Computed values

At the DFT-HSE06 level, Br at an interstitial site in a-Si0.3333O0.6667 (remark: this method missed its lab check; a learned potential made the glass; HSE06 spreads holes too much in silica; often inside a band) shows a standard deviation over sites of the vertical charge transition level above the VBM, charge 0 to +1 of 0.08 eV.
At the DFT-HSE06 level, Ag at an interstitial site in a-Al0.4O0.6 (remark: this method missed its lab check; a learned potential made the glass; often inside a band) shows a standard deviation over sites of the vertical charge transition level above the VBM, charge 0 to -1 of 0.29 eV.
At the DFT-HSE06 level, a substitutional As impurity at the O site in a-Hf0.1667Si0.1667O0.6667 (remark: this method missed its lab check; a learned potential made the glass) shows a standard deviation over sites of the vertical charge transition level above the VBM, charge +1 to 0 of 0.38 eV, a standard deviation over sites of the vertical charge transition level above the VBM, charge 0 to +1 of 0.28 eV, a standard deviation over sites of the vertical charge transition level above the VBM, charge 0 to -1 of 0.37 eV and a standard deviation over sites of the vertical charge transition level above the VBM, charge -1 to 0 of 0.67 eV.
According to DFT-HSE06, a substitutional Sb impurity at the Zr site in a-Zr0.3333O0.6667 (remark: this method missed its lab check; a learned potential made the glass) has a standard deviation over sites of the vertical charge transition level above the VBM, charge 0 to +1 of 0.56 eV, a standard deviation over sites of the vertical charge transition level above the VBM, charge 0 to -1 of 0.42 eV and a standard deviation over sites of the vertical charge transition level above the VBM, charge -1 to 0 of 0.39 eV.
At the DFT-HSE06 level, interstitial H in amorphous Y2O3 (remark: this method missed its lab check; a learned potential made the glass) shows a standard deviation over sites of the vertical charge transition level above the VBM, charge 0 to +1 of 0.35 eV and a standard deviation over sites of the vertical charge transition level above the VBM, charge -1 to 0 of 0.08 eV.
At the DFT-HSE06 level, a substitutional C impurity at the O site in a-Ta0.2857O0.7143 (remark: this method missed its lab check; a learned potential made the glass) shows a standard deviation over sites of the vertical charge transition level above the VBM, charge +1 to +2 of 0.31 eV, a standard deviation over sites of the vertical charge transition level above the VBM, charge +1 to 0 of 0.29 eV, a standard deviation over sites of the vertical charge transition level above the VBM, charge 0 to +1 of 0.74 eV, a standard deviation over sites of the vertical charge transition level above the VBM, charge -1 to 0 of 0.54 eV, a standard deviation over sites of the vertical charge transition level above the VBM, charge -1 to -2 of 0.21 eV and a standard deviation over sites of the vertical charge transition level above the VBM, charge -2 to -1 of 0.44 eV.
According to DFT-HSE06, a substitutional Cd impurity at the Hf site in a-Al0.25Hf0.125O0.625 (remark: this method missed its lab check; a learned potential made the glass; only 2 of 6 sites gave a value) has a standard deviation over sites of the vertical charge transition level above the VBM, charge -1 to 0 of 0.02 eV.
According to DFT-HSE06, a substitutional Re impurity at the In site in a-In0.1429Ga0.1429Zn0.1429O0.5714 (remark: this method missed its lab check; a learned potential made the glass) has a standard deviation over sites of the vertical charge transition level above the VBM, charge +2 to +3 of 0.31 eV and a standard deviation over sites of the vertical charge transition level above the VBM, charge +1 to +2 of 0.26 eV.